DFT results

Task: estimate the GGA-PBEsol result for Mg2NbN3 in C2/c.
Answer: softest optical mode frequency at q = 0 (negative if unstable) 137.7 cm-1, lattice thermal conductivity at room temperature, averaged over x, y and z 20.51 W/m·K and orientation-averaged phonon thermal conductivity at room temperature for isotopically pure material 20.77 W/m·K